Compound	Symmetry	Method	Cell volume per atom [Å³ per atom]
cubic V2Ni21B6	Fm-3m	DFT-r2SCAN	9.5
orthorhombic Ti6SiN4	Cmcm	DFT-r2SCAN	11.1